Computed values

compound & symmetry & method & remark & result \\
\hline
Ag4Pd2GaAl & No. 187 & DFT (r2SCAN) & - & cell volume V 137.8 Å³; number of formula units Z 1 \\
As2S2Se & Pnnm & PET-OMAD-S+D3(BJ) (machine-learned potential) & doubtful & cell volume V 201.0 Å³; number of formula units Z 2; volume per atom 20.10 Å³ \\
K2Tl2V2O7 & No. 12 & r2SCAN+U & - & cell volume V (26 atoms) 461.2 Å³ \\
Ti5GeTe2 & No. 140 & DFT (r2SCAN) & - & cell volume V (Z = 4) 557.8 Å³; volume per atom 17.43 Å³ \\
MgZnGa & No. 12 & PET-MAD-S 1.6 (machine-learned potential) & - & cell volume V (12 atoms) 210.2 Å³ \\
FeS & No. 187 & DFT-PBEsol & not the ground state & cell volume V (Z = 1) 25.45 Å³; volume per atom 12.73 Å³ \\
B2Al2PSb2As & No. 5 & r2SCAN-L & - & cell volume V 318.8 Å³; number of atoms in the cell 16 \\
Ga2BAs3 & No. 156 & DFT (r2SCAN) & - & cell volume V 118.4 Å³; number of atoms in the cell 6; volume per atom 19.73 Å³ \\
Rh4Zr3Te4 & No. 215 & r2SCAN+rVV10 & - & cell volume V 246.1 Å³; number of formula units Z 1 \\
Ni3In4 & I4/mmm & PET-OMat-S (machine-learned potential) & - & cell volume V 239.3 Å³; number of formula units Z 2 \\
SrAgCuZn & No. 160 & PET-OMAD-S (machine-learned potential) & - & cell volume V (hexagonal axes, 12 atoms) 262.1 Å³ \\
ScGe2SbSe5 & P3m1 & vdW-DF & - & cell volume V (9 atoms) 243.4 Å³ \\